We ran DFT-LDA on In (indium metal) (space group I4/mmm, #139) and found that its unit cell volume (2 atoms) is 49.81 Å³.

When the Fe-Pd-Co compound FePdCo2 (space group P4/mmm, #123) is calculated with PET-OMat-S (machine-learned potential), the unit cell volume is 49.36 Å³, the number of atoms in the cell is 4 and the volume per atom is 12.34 Å³.

When the Ti-Rh compound TiRh3 (space group Pm-3m, #221) is calculated with HISS+SOC, the unit cell volume (Z = 1) is 54.53 Å³.

When AlNbO4 (space group P2/c) is calculated with DFT (PBEsol), the unit cell volume is 120.2 Å³ and the number of formula units Z is 2.

We ran r2SCAN meta-GGA on Y3CuO6 (space group Ia-3) and found that its unit cell volume is 1096 Å³ and its number of atoms in the cell is 80.

When CuGaSeS (space group P-4, #81) is calculated with PET-MAD-S 1.6 (machine-learned potential), the unit cell volume is 323.1 Å³, the number of atoms in the cell is 16 and the volume per atom is 20.19 Å³.

We ran HSE06 hybrid DFT on Zn2Ge3O8 (space group P4_332, #212) and found that its unit cell volume (Z = 4) is 556.9 Å³.

When LaZrGe3 (lanthanum zirconium germanide) (space group P6_3/mmc, #194) is calculated with r2SCAN meta-GGA, the unit cell volume (Z = 2) is 222.9 Å³.

When B2 LaTl is calculated with DFT (PBEsol), the unit cell volume is 60.09 Å³ and the number of atoms in the cell is 2.

We ran PET-OMAD-S (machine-learned potential) on SrPb3S2Se2 (space group R-3m, #166) and found that its unit cell volume (hexagonal axes, 24 atoms) is 659.3 Å³.

When CdMnTe2 (cadmium manganese telluride) (space group C2/m, #12) is calculated with DFT (PBE), the unit cell volume (8 atoms) is 211.3 Å³.

When the Zn-Rh compound ZnRh3 (space group I4/mmm, #139) is calculated with optB88-vdW, the unit cell volume is 111.7 Å³ and the number of formula units Z is 2.